{"formula": "YNbN₂", "sg": "Pnma, No. 62", "case": "(100) face, t_film = 5.6 Å", "xc": "DFT (r2SCAN)", "surface formation energy [J/m²]": 2.46}
{"formula": "Na₂Si₂O₅", "sg": "P2₁/c, No. 14", "xc": "DFT (r2SCAN)", "ratio of bulk modulus to shear modulus": 1.35, "P-wave velocity VP [km/s]": 6.15, "shear wave velocity [km/s]": 3.75, "Debye-averaged speed of sound [km/s]": 4.14, "TD [K]": 525, "κph,min [W/m·K]": 1.4}
{"formula": "ZrTiV₃Fe", "sg": "R3m, No. 160", "xc": "r²SCAN+rVV10", "N(E) within ~0.2 eV of EF [states/eV per atom]": 0.903}
{"formula": "Rb2NaHoF6", "sg": "I4/m", "case": "Ho on Na's site", "xc": "r²SCAN with HSE06 band edges", "remark": "further charges may be stable", "emission FWHM at 300 K for hole capture in charge state +1 [eV]": 0.81}